Simulation summary

r2SCAN run on SnGeMoO6 (P42nm, #102) finished: magnetic moment per formula unit = 0.00 μB
r2SCAN+U run on Fe5O8 (F-43m, #216) finished: total magnetic moment per formula unit = 14.00 μB
r2SCAN run on Ba2YF7 (C2/c, #15) finished: total magnetic moment = 0.00 μB per formula unit
r2SCAN+rVV10 run on CsMo3O9 (C2/m) finished: net moment per formula unit = 0.00 μB
PBE+U run on Mg2CrAs2O9 (Iba2, #45) (remark: another spin order may be lower) finished: magnetic moment = 2.00 μB per formula unit
r2SCAN+D4 run on YI3 (R-3, #148) finished: magnetic moment = 0.00 μB/formula unit
r2SCAN run on Zr2N (I41/amd, #141) finished: total spin moment = 0.00 μB per formula unit
r2SCAN run on Li2V3O4F4 (Pm, #6) (remark: another spin order may be lower) finished: magnetic moment per formula unit = 5.00 μB